Hg3OCl4 [P2_13], point defect H_i by the study of a defect in DD-RSH-CAM (on r2SCAN's structures) => DD-RSH-CAM energy separation between the deepest defect level and the nearer of the VBM and CBM 0.07 eV, DD-RSH-CAM donor level of H_i below the conduction band minimum 0.07 eV